Computed values

We ran r2SCAN with HSE06 band edges on a vacant Zn site in magnesium zinc oxide (Mg2ZnO3) (Cmc21, orthorhombic) and found that its 0–0 transition energy for electron capture starting from charge state -1 is 1.50 eV, its lattice relaxation energy for electron capture by the -1 charge state is 0.97 eV, its average phonon energy for electron capture in charge state -1 is 61 meV, its Huang–Rhys factor S (lower bound, electron capture, q = -1) is 15.9 and its classical barrier for nonradiative electron capture in the -1 charge state is 0.07 eV.
When a substitutional Ce impurity at the Zn site in indium gallium zinc oxide (R3m, rhombohedral) is calculated with HSE06 (remark: further charges may be stable), the ZPL position for hole capture by a center of charge +1 is 2.12 eV, the relaxation energy E_rel (hole capture, initial charge +1) is 1.10 eV, the mean phonon energy of the q → q + 1 hole-capture transition with q = +1 is 69 meV, the lower bound to the Huang-Rhys S factor for hole capture at a centre in charge state +1 is 15.9, the classical hole capture barrier from the configuration coordinate diagram (initial charge +1) is 0.24 eV and the PL peak position for radiative hole capture by the +1 charge state is 1.03 eV.
When a substitutional N impurity at the O site in ordered Ga0.5Al1.5O3 (R-3, rhombohedral) (Wyckoff position 18f (0.01, 0.71, 0.37)) is calculated with r2SCAN with HSE06 band edges (remark: further charges may be stable), the 0–0 transition energy for electron capture starting from charge state 0 is 4.10 eV, the lattice relaxation energy for electron capture by the 0 charge state is 1.30 eV, the average phonon energy for electron capture in charge state 0 is 75 meV, the Huang–Rhys factor S (lower bound, electron capture, q = 0) is 17.2 and the luminescence peak if a centre of charge 0 captures an electron radiatively is 2.81 eV.
When Li on Sr's site in SrSiO3 (Pm-3m) is calculated with r2SCAN with HSE06 band edges (remark: further charges may be stable), the 0–0 transition energy for electron capture starting from charge state 0 is 4.08 eV, the lattice relaxation energy for electron capture by the 0 charge state is 1.03 eV, the average phonon energy for electron capture in charge state 0 is 75 meV, the Huang–Rhys factor S (lower bound, electron capture, q = 0) is 13.7, the classical barrier for nonradiative electron capture in the 0 charge state is 2.25 eV and the luminescence peak if a centre of charge 0 captures an electron radiatively is 3.05 eV.
When a Ca-on-Te antisite defect in double perovskite CaBa2TeO6 is calculated with r2SCAN with HSE06 band edges, the 0–0 transition energy for electron capture starting from charge state -3 is 2.55 eV, the lattice relaxation energy for electron capture by the -3 charge state is 0.77 eV, the average phonon energy for electron capture in charge state -3 is 46 meV, the Huang–Rhys factor S (lower bound, electron capture, q = -3) is 16.6, the classical barrier for nonradiative electron capture in the -3 charge state is 1.02 eV and the luminescence peak if a centre of charge -3 captures an electron radiatively is 1.78 eV.
We ran r2SCAN with HSE06 band edges on a vacant Hf site in HfNa2Si2O7 (P-1, triclinic) and found that its 0–0 transition energy for electron capture starting from charge state -3 is 2.64 eV, its lattice relaxation energy for electron capture by the -3 charge state is 1.35 eV, its average phonon energy for electron capture in charge state -3 is 85 meV, its classical barrier for nonradiative electron capture in the -3 charge state is 0.31 eV, its luminescence peak if a centre of charge -3 captures an electron radiatively is 1.29 eV and its emission FWHM at 300 K for electron capture in charge state -3 is 0.83 eV.
We ran r2SCAN with HSE06 band edges on a vacant O site in GeSe2O6 (Pa-3, cubic) and found that its 0–0 transition energy for electron capture starting from charge state +1 is 2.59 eV, its lattice relaxation energy for electron capture by the +1 charge state is 1.08 eV, its average phonon energy for electron capture in charge state +1 is 60 meV, its classical barrier for nonradiative electron capture in the +1 charge state is 0.53 eV, its luminescence peak if a centre of charge +1 captures an electron radiatively is 1.51 eV and its emission FWHM at 300 K for electron capture in charge state +1 is 0.66 eV.
We ran r2SCAN with HSE06 band edges on a vacant O site in SrGeTeO6 (P312, trigonal) (remark: further charges may be stable) and found that its 0–0 transition energy for electron capture starting from charge state +1 is 2.67 eV, its lattice relaxation energy for electron capture by the +1 charge state is 1.39 eV, its average phonon energy for electron capture in charge state +1 is 56 meV, its Huang–Rhys factor S (lower bound, electron capture, q = +1) is 24.6, its classical barrier for nonradiative electron capture in the +1 charge state is 0.30 eV and its luminescence peak if a centre of charge +1 captures an electron radiatively is 1.28 eV.
We ran r2SCAN with HSE06 band edges on a vacant B site in Ca5B3O9F (Cm, monoclinic) (at (0.35, 0, 0.68), Wyckoff 2a) and found that its ZPL position for hole capture by a center of charge -2 is 3.82 eV, its relaxation energy E_rel (hole capture, initial charge -2) is 2.82 eV, its mean phonon energy of the q → q + 1 hole-capture transition with q = -2 is 34 meV, its lower bound to the Huang-Rhys S factor for hole capture at a centre in charge state -2 is 82.2 and its classical hole capture barrier from the configuration coordinate diagram (initial charge -2) is 0.09 eV.
We ran r2SCAN+rVV10 with HSE06 band edges on a substitutional Pr impurity at the Ag site in AgRb2As3Se6 (P21/c, monoclinic) (remark: further charges may be stable) and found that its 0–0 transition energy for electron capture starting from charge state +2 is 1.48 eV, its lattice relaxation energy for electron capture by the +2 charge state is 0.58 eV, its average phonon energy for electron capture in charge state +2 is 13 meV, its Huang–Rhys factor S (lower bound, electron capture, q = +2) is 43.5, its classical barrier for nonradiative electron capture in the +2 charge state is 0.35 eV and its luminescence peak if a centre of charge +2 captures an electron radiatively is 0.90 eV.
We ran r2SCAN+rVV10 with HSE06 band edges on F on Te's site in LiAlTe2 (I-42d) and found that its ZPL position for hole capture by a center of charge 0 is 1.63 eV, its relaxation energy E_rel (hole capture, initial charge 0) is 1.03 eV, its PL peak position for radiative hole capture by the 0 charge state is 0.59 eV and its 300 K emission peak width (FWHM) for capture of a VBM hole by the 0 charge state is 0.56 eV.
When a Pd-on-Ge antisite defect in PdGeSeS2 (C2/m, monoclinic) is calculated with r2SCAN+rVV10 with HSE06 band edges, the 0–0 transition energy for electron capture starting from charge state 0 is 1.04 eV, the lattice relaxation energy for electron capture by the 0 charge state is 0.20 eV, the average phonon energy for electron capture in charge state 0 is 27 meV, the Huang–Rhys factor S (lower bound, electron capture, q = 0) is 7.7, the classical barrier for nonradiative electron capture in the 0 charge state is 0.85 eV and the luminescence peak if a centre of charge 0 captures an electron radiatively is 0.83 eV.
We ran r2SCAN with HSE06 band edges on a substitutional Si impurity at the vanadium site in scheelite-type lutetium orthovanadate (remark: further charges may be stable) and found that its 0–0 transition energy for electron capture starting from charge state 0 is 2.99 eV, its lattice relaxation energy for electron capture by the 0 charge state is 1.09 eV, its average phonon energy for electron capture in charge state 0 is 60 meV, its Huang–Rhys factor S (lower bound, electron capture, q = 0) is 18.1, its classical barrier for nonradiative electron capture in the 0 charge state is 0.83 eV and its luminescence peak if a centre of charge 0 captures an electron radiatively is 1.90 eV.
When a substitutional S impurity at the N site in strontium vanadium nitride (Sr2VN3) (C2/c, monoclinic) (Wyckoff position 8f (0.22, 0.34, 0.37)) is calculated with r2SCAN with HSE06 band edges (remark: further charges may be stable), the ZPL position for hole capture by a center of charge 0 is 2.03 eV, the relaxation energy E_rel (hole capture, initial charge 0) is 0.42 eV, the mean phonon energy of the q → q + 1 hole-capture transition with q = 0 is 83 meV, the lower bound to the Huang-Rhys S factor for hole capture at a centre in charge state 0 is 5.0, the classical hole capture barrier from the configuration coordinate diagram (initial charge 0) is 1.56 eV and the PL peak position for radiative hole capture by the 0 charge state is 1.62 eV.
We ran r2SCAN with HSE06 band edges on a substitutional Co impurity at the Al site in aluminium oxide (Pna21, orthorhombic) (at (0.18, 0.66, 0.01), Wyckoff 4a) and found that its 0–0 transition energy for electron capture starting from charge state +1 is 5.57 eV, its lattice relaxation energy for electron capture by the +1 charge state is 0.93 eV, its average phonon energy for electron capture in charge state +1 is 87 meV, its Huang–Rhys factor S (lower bound, electron capture, q = +1) is 10.7, its classical barrier for nonradiative electron capture in the +1 charge state is 5.75 eV and its luminescence peak if a centre of charge +1 captures an electron radiatively is 4.64 eV.
When K vacancy in K2CdO2 (Pbcn) is calculated with r2SCAN with HSE06 band edges (remark: further charges may be stable), the 0–0 transition energy for electron capture starting from charge state 0 is 1.69 eV, the lattice relaxation energy for electron capture by the 0 charge state is 0.66 eV, the average phonon energy for electron capture in charge state 0 is 46 meV, the Huang–Rhys factor S (lower bound, electron capture, q = 0) is 14.3, the classical barrier for nonradiative electron capture in the 0 charge state is 0.41 eV and the luminescence peak if a centre of charge 0 captures an electron radiatively is 1.03 eV.
We ran r2SCAN with HSE06 band edges on As vacancy in chalcopyrite Ga2AsP (I-42d) (remark: further charges may be stable) and found that its 0–0 transition energy for electron capture starting from charge state +1 is 1.04 eV, its lattice relaxation energy for electron capture by the +1 charge state is 0.38 eV, its average phonon energy for electron capture in charge state +1 is 16 meV, its Huang–Rhys factor S (lower bound, electron capture, q = +1) is 23.8, its classical barrier for nonradiative electron capture in the +1 charge state is 0.29 eV and its luminescence peak if a centre of charge +1 captures an electron radiatively is 0.66 eV.
When a vacant P site in Cd2Si2AsP3 (C2, monoclinic) (on the 4c site with fractional coordinates (0.25, 0.24, 0.3)) is calculated with r2SCAN with HSE06 band edges (remark: further charges may be stable), the ZPL position for hole capture by a center of charge -1 is 0.98 eV, the relaxation energy E_rel (hole capture, initial charge -1) is 0.16 eV, the mean phonon energy of the q → q + 1 hole-capture transition with q = -1 is 32 meV, the lower bound to the Huang-Rhys S factor for hole capture at a centre in charge state -1 is 4.9, the classical hole capture barrier from the configuration coordinate diagram (initial charge -1) is 1.08 eV and the PL peak position for radiative hole capture by the -1 charge state is 0.82 eV.
When Fe on Ta's site in Sr3Ta6Si4O26 (P-62m) is calculated with r2SCAN with HSE06 band edges (remark: further charges may be stable), the 0–0 transition energy for electron capture starting from charge state -1 is 2.70 eV, the lattice relaxation energy for electron capture by the -1 charge state is 1.32 eV, the average phonon energy for electron capture in charge state -1 is 92 meV, the Huang–Rhys factor S (lower bound, electron capture, q = -1) is 14.4 and the luminescence peak if a centre of charge -1 captures an electron radiatively is 1.39 eV.
When a substitutional S impurity at the O site in TlLiHPO3 (C2, monoclinic) (on the 4c site with fractional coordinates (0.15, 0.56, 0.59)) is calculated with r2SCAN+rVV10 with HSE06 band edges (remark: further charges may be stable), the 0–0 transition energy for electron capture starting from charge state +1 is 3.92 eV, the lattice relaxation energy for electron capture by the +1 charge state is 1.01 eV, the average phonon energy for electron capture in charge state +1 is 48 meV, the classical barrier for nonradiative electron capture in the +1 charge state is 2.08 eV, the luminescence peak if a centre of charge +1 captures an electron radiatively is 2.90 eV and the emission FWHM at 300 K for electron capture in charge state +1 is 0.61 eV.
We ran r2SCAN with HSE06 band edges on a La-on-Pd antisite defect in lanthanum palladium oxide (La2Pd2O5) (P42/m, tetragonal) (remark: further charges may be stable) and found that its ZPL position for hole capture by a center of charge 0 is 2.08 eV, its relaxation energy E_rel (hole capture, initial charge 0) is 1.17 eV, its PL peak position for radiative hole capture by the 0 charge state is 0.92 eV and its 300 K emission peak width (FWHM) for capture of a VBM hole by the 0 charge state is 0.59 eV.
We ran r2SCAN with HSE06 band edges on a substitutional Tm impurity at the Hf site in rutile hafnium dioxide (remark: further charges may be stable) and found that its 0–0 transition energy for electron capture starting from charge state 0 is 5.06 eV, its lattice relaxation energy for electron capture by the 0 charge state is 1.28 eV, its average phonon energy for electron capture in charge state 0 is 48 meV, its Huang–Rhys factor S (lower bound, electron capture, q = 0) is 26.8, its classical barrier for nonradiative electron capture in the 0 charge state is 2.81 eV and its luminescence peak if a centre of charge 0 captures an electron radiatively is 3.79 eV.
When As on In's site in Li4InAsO6 (C2) is calculated with r2SCAN with HSE06 band edges (remark: further charges may be stable), the ZPL position for hole capture by a center of charge 0 is 2.65 eV, the relaxation energy E_rel (hole capture, initial charge 0) is 1.35 eV, the mean phonon energy of the q → q + 1 hole-capture transition with q = 0 is 66 meV, the lower bound to the Huang-Rhys S factor for hole capture at a centre in charge state 0 is 20.5, the classical hole capture barrier from the configuration coordinate diagram (initial charge 0) is 0.31 eV and the PL peak position for radiative hole capture by the 0 charge state is 1.30 eV.
When a substitutional As impurity at the Se site in thallium platinum selenide (TlPt2Se3) (P-3m1, trigonal) is calculated with r2SCAN with HSE06 band edges, the 0–0 transition energy for electron capture starting from charge state 0 is 0.76 eV, the lattice relaxation energy for electron capture by the 0 charge state is 0.10 eV, the average phonon energy for electron capture in charge state 0 is 20 meV, the Huang–Rhys factor S (lower bound, electron capture, q = 0) is 5.1, the classical barrier for nonradiative electron capture in the 0 charge state is 1.10 eV and the luminescence peak if a centre of charge 0 captures an electron radiatively is 0.66 eV.
When a substitutional Mn impurity at the C site in 4H-silicon carbide (at (0, 0, 0.19), Wyckoff 2a) is calculated with r2SCAN with HSE06 band edges, the 0–0 transition energy for electron capture starting from charge state +2 is 1.80 eV, the lattice relaxation energy for electron capture by the +2 charge state is 0.63 eV, the luminescence peak if a centre of charge +2 captures an electron radiatively is 1.17 eV and the emission FWHM at 300 K for electron capture in charge state +2 is 0.49 eV.
When F on Cl's site in CsAgCl2 (Cmcm) (site 4c at 0 0.72 0.25) is calculated with r2SCAN+rVV10 with HSE06 band edges, the ZPL position for hole capture by a center of charge -2 is 2.82 eV, the relaxation energy E_rel (hole capture, initial charge -2) is 1.40 eV, the mean phonon energy of the q → q + 1 hole-capture transition with q = -2 is 11 meV, the lower bound to the Huang-Rhys S factor for hole capture at a centre in charge state -2 is 129.4, the classical hole capture barrier from the configuration coordinate diagram (initial charge -2) is 0.36 eV and the PL peak position for radiative hole capture by the -2 charge state is 1.42 eV.
When a substitutional N impurity at the Te site in cesium sodium telluride (CsNaTe) (P4/nmm, tetragonal) is calculated with r2SCAN+rVV10 with HSE06 band edges, the ZPL position for hole capture by a center of charge -1 is 2.40 eV, the relaxation energy E_rel (hole capture, initial charge -1) is 0.52 eV, the mean phonon energy of the q → q + 1 hole-capture transition with q = -1 is 19 meV, the classical hole capture barrier from the configuration coordinate diagram (initial charge -1) is 1.68 eV, the PL peak position for radiative hole capture by the -1 charge state is 1.88 eV and the 300 K emission peak width (FWHM) for capture of a VBM hole by the -1 charge state is 0.40 eV.
We ran r2SCAN+rVV10 with HSE06 band edges on a substitutional Fe impurity at the Al site in aluminum tin selenide (Al4SnSe7) (Pc, monoclinic) (at (0.5, 0.07, 0.0), Wyckoff 2a) (remark: further charges may be stable) and found that its 0–0 transition energy for electron capture starting from charge state 0 is 1.83 eV, its lattice relaxation energy for electron capture by the 0 charge state is 0.35 eV, its average phonon energy for electron capture in charge state 0 is 32 meV, its Huang–Rhys factor S (lower bound, electron capture, q = 0) is 11.2, its classical barrier for nonradiative electron capture in the 0 charge state is 1.54 eV and its luminescence peak if a centre of charge 0 captures an electron radiatively is 1.48 eV.
We ran r2SCAN+rVV10 with HSE06 band edges on Na vacancy in K6Na3GaSb4 (P63/mmc) (remark: further charges may be stable) and found that its 0–0 transition energy for electron capture starting from charge state 0 is 0.91 eV, its lattice relaxation energy for electron capture by the 0 charge state is 0.45 eV, its average phonon energy for electron capture in charge state 0 is 15 meV, its Huang–Rhys factor S (lower bound, electron capture, q = 0) is 30.3, its classical barrier for nonradiative electron capture in the 0 charge state is 0.12 eV and its luminescence peak if a centre of charge 0 captures an electron radiatively is 0.46 eV.
We ran r2SCAN with HSE06 band edges on a vacant Li site in lithium titanium fluoride (LiTiF5) (C2/c, monoclinic) (remark: further charges may be stable) and found that its 0–0 transition energy for electron capture starting from charge state 0 is 4.94 eV, its lattice relaxation energy for electron capture by the 0 charge state is 2.64 eV, its average phonon energy for electron capture in charge state 0 is 64 meV, its Huang–Rhys factor S (lower bound, electron capture, q = 0) is 40.9, its classical barrier for nonradiative electron capture in the 0 charge state is 0.50 eV and its luminescence peak if a centre of charge 0 captures an electron radiatively is 2.30 eV.
When a substitutional S impurity at the F site in zinc platinum fluoride (ZnPtF6) (R-3, rhombohedral) is calculated with r2SCAN with HSE06 band edges, the ZPL position for hole capture by a center of charge -1 is 3.48 eV, the relaxation energy E_rel (hole capture, initial charge -1) is 0.59 eV, the mean phonon energy of the q → q + 1 hole-capture transition with q = -1 is 36 meV, the lower bound to the Huang-Rhys S factor for hole capture at a centre in charge state -1 is 16.5, the classical hole capture barrier from the configuration coordinate diagram (initial charge -1) is 3.51 eV and the PL peak position for radiative hole capture by the -1 charge state is 2.89 eV.
When a vacant O site in Zn4B6O13 (I-43m, cubic) (24g site at (0.14, 0.14, 0.42)) is calculated with r2SCAN with HSE06 band edges (remark: further charges may be stable), the ZPL position for hole capture by a center of charge 0 is 3.43 eV, the relaxation energy E_rel (hole capture, initial charge 0) is 1.87 eV, the mean phonon energy of the q → q + 1 hole-capture transition with q = 0 is 77 meV, the lower bound to the Huang-Rhys S factor for hole capture at a centre in charge state 0 is 24.2, the classical hole capture barrier from the configuration coordinate diagram (initial charge 0) is 0.32 eV and the PL peak position for radiative hole capture by the 0 charge state is 1.55 eV.